Simulation summary

Crystal	Space group	System	Theory	Remark	Result
C6H6Cl2N2Pt	P21/c	-	r²SCAN+rVV10	-	enthalpy of formation -0.18 eV/atom
tetragonal Fe5O8	P43212	-	r²SCAN+U	-	crystal density 4.66 g/cm³; formation energy with respect to competing phases 73 meV/atom
orthorhombic Ba2MoN3	Cmce	-	DFT (r2SCAN)	-	PDOS(EF) of barium 5d orbitals per eV per atom of Ba 0.45; PDOS(EF) of molybdenum 4d orbitals per eV per atom of Mo 0.83; PDOS(EF) of nitrogen 2p orbitals per eV per atom of N 0.14
tetragonal Ba3PtO4	I4/mmm	-	hybrid DFT (HSE06)	-	average volume per atom 18.1 Å3/atom
CdP2	I4122	-	r²SCAN + SOC	The undoped crystal's own electrons and holes change the coefficient by 10 μV/K or more up to 10¹⁸ per cm³ at 900 K, and the second set's often at heavier doping and lower temperature too. Those values hang on the gap, and on giving electrons and holes the same relaxation time. r2SCAN usually makes a gap too narrow. HSE06 gives these bands a gap of 1.36 eV	intrinsic electrical conductivity divided by the relaxation time at 600 K 0.00041 ×10¹⁸ per Ω m s; intrinsic electrical conductivity divided by the relaxation time at 900 K 0.018 ×10¹⁸ per Ω m s
orthorhombic CeEuAgTe2Se	Cmcm	-	hybrid DFT (HSE06)	-	calculated direct band gap 1.57 eV
orthorhombic TaCr2B4	Immm	-	MACE-MPA-0 (machine-learned potential)	-	incompressibility 289 GPa
tetragonal Ga2AsBi	I-42d	under 4.5 GPa pressure	optPBE-vdW	-	average volume per atom 26.3 Å3/atom